Within r²SCAN with spin–orbit coupling, positive charge carriers (holes) in ScSe2 in C2/m (remark: The undoped crystal's own electrons and holes change the coefficient by 10 μV/K or more up to 10¹⁹ per cm³ at 600 K and up to 10¹⁹ at 900 K, and the second set's often at heavier doping and lower temperature too. Those values hang on the gap, and on giving electrons and holes the same relaxation time. r2SCAN usually makes a gap too narrow. HSE06 gives these bands a gap of 0.87 eV) is found to have a Seebeck coefficient S at T = 600 K and doping concentration 1e+18 cm⁻³ of 179 μV K⁻¹, a Seebeck coefficient S at T = 600 K and doping concentration 1e+19 cm⁻³ of 329 μV K⁻¹, a Seebeck coefficient S at T = 600 K and doping concentration 1e+20 cm⁻³ of 168 μV K⁻¹ and a Seebeck coefficient S at T = 600 K and doping concentration 1e+21 cm⁻³ of 77 μV K⁻¹.

Within r²SCAN with spin–orbit coupling, positive charge carriers (holes) in TiCaSi2O7 in C2 is found to have a Seebeck coefficient S at T = 600 K and doping concentration 1e+18 cm⁻³ of 763 μV K⁻¹, a Seebeck coefficient S at T = 600 K and doping concentration 1e+19 cm⁻³ of 565 μV K⁻¹, a Seebeck coefficient S at T = 600 K and doping concentration 1e+20 cm⁻³ of 368 μV K⁻¹ and a Seebeck coefficient S at T = 600 K and doping concentration 1e+21 cm⁻³ of 183 μV K⁻¹.